Computed values

Q: What does r2SCAN give for PtIrRh (P4/nmm)?
A: The partial DOS of Rh 4d states at E_F per eV and Rh atom is 1.51, the partial DOS of Ir 5d states at E_F per eV and Ir atom is 0.85 and the partial DOS of Pt 5d states at E_F per eV and Pt atom is 1.12.

Q: What does r2SCAN give for In2Sc4O (I4/mmm)?
A: The partial DOS of Sc 3d states at E_F per eV and Sc atom is 0.29, the partial DOS of In 5s states at E_F per eV and In atom is 0.006, the partial DOS of In 5p states at E_F per eV and In atom is 0.056 and the partial DOS of O 2p states at E_F per eV and O atom is 0.006.

Q: What does r2SCAN give for Sc6SbO12 (R-3)?
A: The partial DOS of Sc 3d states at E_F per eV and Sc atom is 0.043, the partial DOS of Sb 5s states at E_F per eV and Sb atom is 0.003, the partial DOS of Sb 5p states at E_F per eV and Sb atom is 0.005 and the partial DOS of O 2p states at E_F per eV and O atom is 0.61.

Q: What does r2SCAN give for ZnCo2Ge2 (Pmma)?
A: The partial DOS of Co 3d states at E_F per eV and Co atom is 0.53, the partial DOS of Zn 3d states at E_F per eV and Zn atom is 0.009, the partial DOS of Ge 4s states at E_F per eV and Ge atom is 0.026 and the partial DOS of Ge 4p states at E_F per eV and Ge atom is 0.20.